{"formula": "Mo₃Se₂S₄", "sg": "Amm2", "xc": "r2SCAN+rVV10", "total magnetization [μB per formula unit]": 0.00}
{"formula": "Li₁₂SiCl₁₆", "sg": "I4̄3m", "xc": "DFT (r2SCAN)", "total magnetization [μB per formula unit]": 0.00}
{"formula": "SrPbCrNbO₆", "sg": "F4̄3m", "xc": "r2SCANh", "remark": "another spin order may be lower", "total magnetization [μB per formula unit]": 3.0}
{"formula": "MgRuSn2", "sg": "Fm-3m", "xc": "DFT (r2SCAN)", "total magnetization [μB per formula unit]": 0.00}
{"formula": "FeIrB₄", "sg": "Pmm2", "xc": "DFT (r2SCAN)", "total magnetization [μB per formula unit]": 0.92}
{"formula": "Sc2Pt2BiSb", "sg": "P-4m2", "xc": "hybrid DFT (HSE06)", "total magnetization [μB per formula unit]": 0.00}
{"formula": "full-Heusler DyPd₂Pb", "xc": "OFR2", "remark": "other calculations of this phase find no net moment", "total magnetization [μB per formula unit]": 4.70}
{"formula": "lithium bismuthate (LiBiO₃)", "sg": "Pnna", "xc": "DFT (r2SCAN)", "total magnetization [μB per formula unit]": 0.00}
{"formula": "La(OH)₃·H₂O", "sg": "Pm", "xc": "r2SCAN+rVV10", "total magnetization [μB per formula unit]": 0.00}
{"formula": "CoV3O7", "sg": "R-3", "xc": "DFT (r2SCAN)", "total magnetization [μB per formula unit]": 0.00}
{"formula": "cubic double perovskite Sr₂MnWO₆", "xc": "AM05", "remark": "other calculations of this phase find no net moment", "total magnetization [μB per formula unit]": 4.72}
{"formula": "Heusler Ru₂MnSi", "xc": "rev-vdW-DF2", "remark": "in its own antiferromagnetic order", "total magnetization [μB per formula unit]": 0.00}
{"formula": "K₂YCoO₄", "sg": "Pm", "xc": "DFT (r2SCAN)", "total magnetization [μB per formula unit]": 0.00}
{"formula": "calcite-type vanadium borate", "xc": "PBE0", "total magnetization [μB per formula unit]": 2.0}
{"formula": "Sc₂HfN₃", "sg": "Immm", "xc": "DFT (r2SCAN)", "total magnetization [μB per formula unit]": 0.00}
{"formula": "ScSbFe2O6", "sg": "R3", "xc": "DFT (r2SCAN)", "remark": "not the ground state", "total magnetization [μB per formula unit]": 8.0}
{"formula": "AlICl4", "sg": "C2", "xc": "rev-vdW-DF2", "total magnetization [μB per formula unit]": 0.00}
{"formula": "Mn₂Pb", "sg": "P6̄2m", "xc": "DFT (PBEsol)", "remark": "another spin order may be lower", "total magnetization [μB per formula unit]": 6.49}
{"formula": "FeIn₂SnO₆", "sg": "R3", "xc": "r2SCAN+rVV10", "remark": "doubtful: the run may have ended in a false, metastable or unconverged electronic or spin state; other calculations of this phase find no net moment", "total magnetization [μB per formula unit]": 4.15}
{"formula": "Zr2RhIrGeTe", "sg": "Pmm2", "xc": "DFT (r2SCAN)", "total magnetization [μB per formula unit]": 0.00}
{"formula": "lithium hexafluoromanganate(IV) (Li₂MnF₆)", "sg": "P3̄m1", "xc": "HSE03", "total magnetization [μB per formula unit]": 3.00}
{"formula": "Rh₄Ti₃Te₄", "sg": "I4̄2m", "xc": "r2SCAN+rVV10", "total magnetization [μB per formula unit]": 0.00}
{"formula": "LiThRhSn", "sg": "F4̄3m", "xc": "DFT (r2SCAN)", "total magnetization [μB per formula unit]": 0.00}
{"formula": "Ni₂InSb", "sg": "Pmma", "xc": "r2SCAN+rVV10", "total magnetization [μB per formula unit]": 0.00}
{"formula": "Cu₄P₂O₉", "sg": "Pnma", "xc": "DFT (PBEsol)", "total magnetization [μB per formula unit]": 2.00}
{"formula": "FeWCl6", "sg": "Cm", "xc": "r2SCAN+U+rVV10", "total magnetization [μB per formula unit]": 4.0}
{"formula": "lutetium dodecaboride (LuB₁₂)", "sg": "Fm3̄m", "xc": "DFT (r2SCAN)", "total magnetization [μB per formula unit]": 0.00}
{"formula": "barium metaplumbate (BaPbO₃)", "sg": "Pnma", "xc": "DFT (r2SCAN)", "total magnetization [μB per formula unit]": 0.00}
{"formula": "MgNi₄P₂", "sg": "P4₂/mnm", "xc": "DFT (r2SCAN)", "total magnetization [μB per formula unit]": 0.00}
{"formula": "Ti₂ZrVO₈", "sg": "C222", "xc": "DFT (r2SCAN)", "remark": "another spin order may be lower", "total magnetization [μB per formula unit]": 1.00}
{"formula": "layered LiVO₂", "sg": "R3̄m", "xc": "r2SCAN+rVV10", "remark": "in its own antiferromagnetic order", "total magnetization [μB per formula unit]": 0.00}
{"formula": "SnGeO", "sg": "P1̄", "xc": "r2SCAN+rVV10", "total magnetization [μB per formula unit]": 0.00}